crystal  symmetry  functional  result
Bi2SiSe5  P21/c  r²SCAN+rVV10  unit cell volume 1887 Å³; number of atoms in the cell 64
W3NbC2N2  Pmm2, no. 25  rVV10  unit cell volume (8 atoms) 87.27 Å³
Ti3SiN2  P63/mmc  DFT (r2SCAN)  unit cell volume 135.6 Å³; number of formula units Z 2
KScTe4  P4/nbm, no. 125  DFT (r2SCAN)  unit cell volume 389.7 Å³; number of atoms in the cell 12